Simulation summary

crystal; functional; MLIP-predicted minimum pair-swap energy ΔE_swap [eV]; ΔE of the lowest-energy competing ordering in a small cell (machine-learning potential) [meV atom⁻¹]
full-Heusler Ru2VSi; a learned potential; 0.65; 37